LaCu₁₀Ag [Pmmm]; r2SCAN; real part of the relative permittivity at 633 nm: -9.7; imaginary permittivity ε″ at 633 nm: 15
BiCoS2 [R-3m]; r2SCAN; real part of the relative permittivity at 633 nm: 2.2; imaginary permittivity ε″ at 633 nm: 17
Ca₄ScSe₅ [I4/mmm]; r2SCAN+rVV10; real part of the relative permittivity at 633 nm: 4.3; imaginary permittivity ε″ at 633 nm: 0.52
Sc₂IrPtIn₄ [Amm2]; r2SCAN; real part of the relative permittivity at 633 nm: 1.2; imaginary permittivity ε″ at 633 nm: 25
UZrRh₆ [P4/mmm]; r2SCAN; real part of the relative permittivity at 633 nm: -0.03; imaginary permittivity ε″ at 633 nm: 22
Sc2FeIr5B2 [P4/mbm]; r2SCAN; real part of the relative permittivity at 633 nm: 15; imaginary permittivity ε″ at 633 nm: 26
Ag5AuTe6 [C2/m]; r2SCAN+rVV10; real part of the relative permittivity at 633 nm: -8.1; imaginary permittivity ε″ at 633 nm: 3.3
La₃Rh₃Bi₄ [I4̄3d]; r2SCAN+rVV10; real part of the relative permittivity at 633 nm: 4.7; imaginary permittivity ε″ at 633 nm: 9.5
NbPt₆Sn [P4/mmm]; r2SCAN; real part of the relative permittivity at 633 nm: 11; imaginary permittivity ε″ at 633 nm: 31
SrLaSn₆ [R3̄m]; r2SCAN; real part of the relative permittivity at 633 nm: -15; imaginary permittivity ε″ at 633 nm: 22
Mg₃Rh₂Si [Fd3̄m]; r2SCAN; real part of the relative permittivity at 633 nm: 0.05; imaginary permittivity ε″ at 633 nm: 24
Hf₃TaRh₂ [P4/mmm]; r2SCAN; real part of the relative permittivity at 633 nm: -8.5; imaginary permittivity ε″ at 633 nm: 15
SrZn₃Sn₂ [C2/m]; r2SCAN; real part of the relative permittivity at 633 nm: 4.2; imaginary permittivity ε″ at 633 nm: 32
SrPd₂As₂ [I4/mmm]; r2SCAN; real part of the relative permittivity at 633 nm: -1.2; imaginary permittivity ε″ at 633 nm: 13
Ca2Ir4Ge3Sb [P-4m2]; r2SCAN; real part of the relative permittivity at 633 nm: -6.8; imaginary permittivity ε″ at 633 nm: 16
La₃PdSn₃Ge₂ [P6̄2m]; r2SCAN; real part of the relative permittivity at 633 nm: -2.2; imaginary permittivity ε″ at 633 nm: 23
SrMg2In3 [P63/mmc]; r2SCAN; real part of the relative permittivity at 633 nm: -23; imaginary permittivity ε″ at 633 nm: 20
Ta6WMo5 [Immm]; r2SCAN; real part of the relative permittivity at 633 nm: -2.9; imaginary permittivity ε″ at 633 nm: 16
Sr₂AuAl [P2₁/m]; r2SCAN; real part of the relative permittivity at 633 nm: -6.1; imaginary permittivity ε″ at 633 nm: 8.5
Hf6AlSn2 [P-62m]; r2SCAN; real part of the relative permittivity at 633 nm: -1.1; imaginary permittivity ε″ at 633 nm: 26
Nb2PdPt3 [Pmm2]; r2SCAN; real part of the relative permittivity at 633 nm: 6.1; imaginary permittivity ε″ at 633 nm: 24
La₃Ag₄Si₄ [Immm]; r2SCAN; real part of the relative permittivity at 633 nm: 5.3; imaginary permittivity ε″ at 633 nm: 16
CaPd₂ [P6₃/mmc]; r2SCAN; real part of the relative permittivity at 633 nm: -0.52; imaginary permittivity ε″ at 633 nm: 15
SbTe3 [P4/mmm]; r2SCAN+rVV10; real part of the relative permittivity at 633 nm: -33; imaginary permittivity ε″ at 633 nm: 5.4